compound, space group, theory, remark, result
Cu2SiSe3, Cm, GGA-PBEsol, doubtful: it relaxed to a cell whose proportions differ from the given one's by over 8%, unit cell volume (Z = 2) 245.6 Å³
YScTi, I4mm, GGA-PBEsol, -, unit-cell volume (Z = 2) 139.5 Å³
PbZn4SSe4, I-4m2, GAM, -, conventional cell volume (20 atoms) 537.6 Å³
KYHf2O6, Amm2, GGA-PBEsol, -, conventional cell volume (Z = 2) 271.2 Å³
zinc-blende SiGe, F-43m, GGA-PBE, -, cell volume (8 atoms) 177.0 Å³; volume per atom 22.13 Å³
PtPd3Ge2Si2, Amm2, r²SCAN, -, unit cell volume 240.8 Å³; number of atoms in the cell 16
NaLu6Sn2N9, P-31m, r2SCAN+rVV10, -, cell volume V (18 atoms) 230.2 Å³
Hf4Sn2SiGeO16, Pmmm, AM05, -, conventional cell volume 273.9 Å³; number of formula units Z 1
Nb18Sb11Te31, P3m1, r2SCAN+rVV10, -, volume of the conventional unit cell (60 atoms) 1549 Å³
Sc8AlC4, I4/m, r²SCAN, -, cell volume 446.9 Å³; number of atoms in the cell 26; volume per atom 17.19 Å³
scandium orthoaluminate, Pm-3m, r²SCAN, -, conventional cell volume (Z = 1) 47.06 Å³; volume per atom 9.412 Å³
strontium iron arsenide, I4/mmm, vdW-DF2, -, unit cell volume (10 atoms) 209.6 Å³